DFT results

r2SCAN meta-GGA gives CdAs2 (I4122) a hole polaron binding energy (Fröhlich model) of 5 meV and a Fröhlich polaron binding energy Ep (electron) of 6 meV.